First-principles data

Compound, Symmetry, Method, Result
L10 VPt, -, WC, product of resistivity and electron mean free path in the ab plane 7.840 10⁻¹⁶ Ω m²; product of resistivity and electron mean free path along the c direction 10.05 10⁻¹⁶ Ω m²
Ti3Zr, P-6m2, r²SCAN, product of resistivity and electron mean free path in the ab plane 13.58 10⁻¹⁶ Ω m²; product of resistivity and electron mean free path along the c direction 21.95 10⁻¹⁶ Ω m²
LaAuCuGa, R3m, r²SCAN, product of resistivity and electron mean free path in the ab plane 10.59 10⁻¹⁶ Ω m²; product of resistivity and electron mean free path along the c direction 30.21 10⁻¹⁶ Ω m²
Pt, R-3m, LDA, product of resistivity and electron mean free path in the ab plane 3.794 10⁻¹⁶ Ω m²; product of resistivity and electron mean free path along the c direction 5.880 10⁻¹⁶ Ω m²
Ti3In, I4/mmm, GGA-PBEsol, product of resistivity and electron mean free path in the ab plane 11.10 10⁻¹⁶ Ω m²